When monoclinic BaNiHfS₃ in P2₁/m is calculated with r2SCAN, the worst-axis ρ0λ is 283 ×10⁻¹⁶ Ω m² and the degree of transport spin polarisation is 11 %. We ran r2SCAN on BAl3P3Sb in Pmm2 and found that its volume is 20.1 Å³ per atom. We ran r²SCAN and r²SCAN+rVV10 on cubic K₃BiS₃ in P2₁3 and found that its ion-clamped dielectric constant is 4.04, its ε_ionic is 3.73, its RI is 2.01, its birefringence magnitude is 0.000, its reflectance in the transparent region below the gap is 0.113 and its electronic dipole polarizability is 24.7 Å³ per formula unit. When rhombohedral CoMn₄O₈ in R-3m is calculated with r²SCAN+U, the electron band mass is 1.70 mₑ. When rhombohedral Cd₃In₂Se₆ in R3 is calculated with r²SCAN+rVV10, the total magnetic moment per atom is 0.00 μ_B/atom. When tetragonal NaMg₂AlS₄ in I-42m (-2.4% isotropic strain within the (100) plane) is calculated with AM05, the calculated energy band gap is 3.38 eV. When orthorhombic NiCu₅ in Amm2 is calculated with r2SCAN, the ε″ (interband, 0.5 eV) is 49, the ε″ (interband, 0.75 eV) is 40, the ε″ (interband, 1 eV) is 32, the ε″ (interband, 1.25 eV) is 26, the ε″ (interband, 1.5 eV) is 21 and the ε″ (interband, 2 eV) is 16. When MgNbPt2 in Fm-3m is calculated with r2SCAN, the formation energy from the elements is -0.64 eV per atom. When orthorhombic CsBaUSe₄ in Cmcm is calculated with r²SCAN+rVV10, the formation energy from the elements is -1.70 eV per atom. When orthorhombic C₇H₈BNO₂ in P2₁2₁2₁ is calculated with r²SCAN+rVV10, the modulus of rigidity is 9.6 GPa, the E is 24.4 GPa, the Poisson coefficient is 0.27, the density is 1.47 g/cm^3, the bulk modulus of elasticity is 17.4 GPa and the universal elastic anisotropy index is 0.80. We ran r2SCAN on Mn2AlCr3S8 in R-3m and found that its volume is 18.5 Å³ per atom. When Ba4CuAuO4Cl2 in C2/m is calculated with HISS (remark: doubtful), the hole effective mass (harmonic mean over directions) is 5.766 mₑ.